Simulation summary

Q: What does PET-OMat-S (machine-learned potential) give for YScInN3 (space group I4mm)?
A: The elastic constant C44 is 110.9 GPa, the Poisson's ratio (Hill average) is 0.243, the longitudinal speed of sound in a polycrystal is 6.926 km/s, the transverse speed of sound in a polycrystal is 4.037 km/s and the elastic Debye temperature is 564.2 K.

Q: What does DFT-r2SCAN give for SrEu4Mg (space group P4/mmm)?
A: The elastic constant C44 is 14.20 GPa, the largest spin moment on one atom is 7.510 μB, the Poisson's ratio (Hill average) is 0.261, the longitudinal speed of sound in a polycrystal is 2.388 km/s, the transverse speed of sound in a polycrystal is 1.358 km/s and the elastic Debye temperature is 129.8 K.

Q: What does DFT-r2SCAN give for YCr2AlO6 (space group R3)?
A: The elastic constant C44 is 112.0 GPa, the largest spin moment on one atom is 2.583 μB, the Poisson's ratio (Hill average) is 0.293, the longitudinal speed of sound in a polycrystal is 8.184 km/s, the transverse speed of sound in a polycrystal is 4.430 km/s and the elastic Debye temperature is 674.9 K.

Task: estimate the PET-OMAD-S (machine-learned potential) result for In4Al3P4Sb3 (space group R3m).
Answer: elastic constant C44 22.84 GPa, Poisson's ratio (Hill average) 0.302, Vickers hardness (empirical estimate) 3.970 GPa, longitudinal speed of sound in a polycrystal 4.507 km/s, transverse speed of sound in a polycrystal 2.401 km/s and elastic Debye temperature 267.0 K

Q: What does PET-MAD-S 1.6 (machine-learned potential) give for RbLiPbF6 (space group P312)?
A: The elastic constant C44 is 14.13 GPa, the Poisson's ratio (Hill average) is 0.302, the longitudinal speed of sound in a polycrystal is 3.141 km/s, the transverse speed of sound in a polycrystal is 1.673 km/s and the elastic Debye temperature is 213.6 K.

Task: estimate the DFT-PBEsol result for TaP (space group I41md).
Answer: elastic constant C44 117.5 GPa, Poisson's ratio (Hill average) 0.266, longitudinal speed of sound in a polycrystal 5.797 km/s, transverse speed of sound in a polycrystal 3.272 km/s and elastic Debye temperature 434.9 K

Q: What does PET-OMat-S (machine-learned potential) give for ZrSc7Bi4 (space group I-42m)?
A: The elastic constant C44 is 19.82 GPa, the Poisson's ratio (Hill average) is 0.317, the longitudinal speed of sound in a polycrystal is 3.859 km/s, the transverse speed of sound in a polycrystal is 1.998 km/s and the elastic Debye temperature is 228.0 K.

Q: What does PET-OMat-S (machine-learned potential) give for Zr3In2Zn (space group P4/mmm)?
A: The elastic constant C44 is 67.71 GPa, the Poisson's ratio (Hill average) is 0.333, the longitudinal speed of sound in a polycrystal is 4.309 km/s, the transverse speed of sound in a polycrystal is 2.157 km/s and the elastic Debye temperature is 261.1 K.

Task: estimate the MACE-MPA-0 (machine-learned potential) result for CaNiSi2 (space group R-3m).
Answer: elastic constant C44 50.36 GPa, Poisson's ratio (Hill average) 0.258, longitudinal speed of sound in a polycrystal 6.841 km/s, transverse speed of sound in a polycrystal 3.908 km/s and elastic Debye temperature 499.7 K

Task: estimate the PET-MAD-S 1.6 (machine-learned potential) result for LiAgSc2S4 (space group I-4).
Answer: elastic constant C44 14.42 GPa, Poisson's ratio (Hill average) 0.396, longitudinal speed of sound in a polycrystal 4.464 km/s, transverse speed of sound in a polycrystal 1.849 km/s and elastic Debye temperature 217.3 K

Task: estimate the SevenNet-0 (machine-learned potential) result for Mg2Cd6S7Se (space group P3m1).
Answer: elastic constant C44 12.81 GPa, Poisson's ratio (Hill average) 0.369, longitudinal speed of sound in a polycrystal 4.117 km/s, transverse speed of sound in a polycrystal 1.876 km/s and elastic Debye temperature 212.7 K

Q: What does SevenNet-0 (machine-learned potential) give for Cs4RbAuO2Te (space group P4/mmm)?
A: The elastic constant C44 is 5.16 GPa, the Poisson's ratio (Hill average) is 0.313, the longitudinal speed of sound in a polycrystal is 2.316 km/s, the transverse speed of sound in a polycrystal is 1.208 km/s and the elastic Debye temperature is 118.1 K.